Task: estimate the SevenNet-0 (machine-learned potential) result for Sb_Te (site 2 of 3) in Se1 Te2 Zn3 (Pmm2) (1 of 8 replaced).
Answer: substitution energy 0.96 eV

Task: estimate the DFT (r2SCAN) result for Bi2 La5 O12 (C2/m).
Answer: electrons per atom (filled shells, Bi 6p) 1.1, band centre from the Fermi level (filled shells, Bi 6p) -5.86 eV, electrons per atom (filled shells, O 2p) 4.8 and band centre from the Fermi level (filled shells, O 2p) -3.42 eV

Task: estimate the DFT (r2SCAN) result for TlBH₄ (thallium borohydride) (F-43m).
Answer: distance to the next valence band 1.07 eV

Task: estimate the r2SCAN + SOC result for n-type conduction in Ba2 Bi1 La1 O6 (C2/m).
Answer: Seebeck coefficient at 600 K (doping 1e+18 per cm³) -524 μV/K, Seebeck coefficient at 600 K (doping 1e+19 per cm³) -331 μV/K, Seebeck coefficient at 600 K (doping 1e+20 per cm³) -172 μV/K and Seebeck coefficient at 600 K (doping 1e+21 per cm³) -70 μV/K

Task: estimate the DFT (r2SCAN) result for Sr2CuScO3Se (P4/nmm).
Answer: volume 16.3 Å³ per atom

Task: estimate the r2SCAN+U result for Fe1 O6 Sr2 Ti1 (Fm-3m).
Answer: electrons per atom (filled shells, Fe 3d) 5.6, band centre from the Fermi level (filled shells, Fe 3d) -5.94 eV, electrons per atom (filled shells, Ti 3d) 2.0, band centre from the Fermi level (filled shells, Ti 3d) -3.56 eV, electrons per atom (filled shells, O 2p) 5.1 and band centre from the Fermi level (filled shells, O 2p) -2.57 eV

Q: What does r2SCAN+rVV10 give for Ti₁₀.₅Ga₁₀.₂Ge₇.₄Si₇O₆₅ glass (remark: a learned potential made the glass)?
A: The electronic dielectric constant is 3.39 and the static dielectric constant is 10.3.

Task: estimate the DFT (r2SCAN) result for Ba3ScIn4 (P4/mmm).
Answer: shear modulus 16.0 GPa, Young's modulus 41.3 GPa, Poisson ratio 0.29, density 5.69 g/cm³, hydrostatic bulk modulus 31.8 GPa and universal anisotropy index 3.1

Task: estimate the DFT (r2SCAN) result for Bi1 Li2 S4 Sb1 (P2/m).
Answer: lowest optical phonon at the zone centre (negative if imaginary) -86.93 cm⁻¹, mean electronic relative permittivity 9.302 and long-wavelength refractive index (mean over directions) 3.050

Q: What does DFT (r2SCAN) give for Al1 Ir2 V1 (P4/mmm)?
A: The bulk modulus is 261 GPa.

Task: estimate the hybrid DFT (HSE06) result for a random solid solution of CuGaTeS (I-42d).
Answer: calculated band gap with spin-orbit coupling 1.23 eV

Q: What does r2SCAN+rVV10 give for amorphous Ge30Nb26Ta24Hf20 oxide (remark: a learned potential made the glass)?
A: The Cahill-Pohl minimum thermal conductivity at 300 K is 0.76 W/(m K), the Cahill-Pohl minimum thermal conductivity at high temperature is 0.81 W/(m K), the longitudinal speed of sound is 3.99 km/s and the transverse speed of sound is 2.26 km/s.

Task: estimate the DFT (r2SCAN) result for Cs1 Cu2 F8 Rb1 (I-4).
Answer: electron mass (in the ab plane) 1.3 m_e

Task: estimate the DFT (r2SCAN) result for Hf2 Pd3 Pt1 (P4mm).
Answer: elastic constant (C11) 211 GPa, elastic constant (C12) 190 GPa, elastic constant (C13) 136 GPa, elastic constant (C33) 272 GPa, elastic constant (C44) 67.0 GPa and elastic constant (C66) 105 GPa

Task: estimate the hybrid DFT (HSE06) result for Sr2Ca2Mg2P2BiSb (Cm).
Answer: calculated band gap 1.31 eV

Task: estimate the DFT (r2SCAN) result for Ba2 Mg3 Zn6 (Cmmm).
Answer: absorption of a small sphere in water (400 to 700 nm) 24 μm²/μm³ and absorption of a small sphere in water (700 to 1350 nm) 4.8 μm²/μm³

Q: What does DFT (PBEsol) give for As1 Ca1 F1 Mg1 O4 (C2/c)?
A: The electron effective mass is 0.48 electron masses.

Q: What does DFT (r2SCAN) give for La₂O₂(SO₄) (lanthanum oxysulfate) (C2/c)?
A: The strongest infrared line is 294 cm-1, the strongest infrared line's intensity is 1177 km/mol, the total infrared intensity is 7200 km/mol and the highest polar longitudinal frequency is 1206 cm-1.

Task: estimate the HSE06 + SOC result for Ag2 S2 Se1 Sn1 (Cmc2₁).
Answer: undoped conductivity over relaxation time (600 K) 0.00024 ×10¹⁸ per Ω m s and undoped conductivity over relaxation time (900 K) 0.013 ×10¹⁸ per Ω m s

Q: What does r2SCAN+rVV10 give for CaSb₂O₆ (10-12) grown on tetragonal ZrO₂ (100), coincidence cell 2?
A: The work of separation is 2.07 J/m², the shortest distance across is 1.96 Å and the interface dipole is 0.791 eV.

Task: estimate the DFT (r2SCAN) result for Ti5 Zn6 Zr1 (Immm).
Answer: states at the Fermi level 0.27 per eV per atom

Q: What does r2SCAN+rVV10 give for Cs1 Mg1 Nd1 Te3 (Cmcm)?
A: The distance to the next valence band is 0.00 eV.

Task: estimate the DFT (r2SCAN) result for Al9 Fe3 La2 (C2/c).
Answer: magnetic moment 0.11 μB per atom

Task: estimate the HSE06 with r2SCAN's spin-orbit shift result for a SnSe/WS₂ heterobilayer.
Answer: calculated lower sheet's gap 2.04 eV and calculated upper sheet's gap 1.51 eV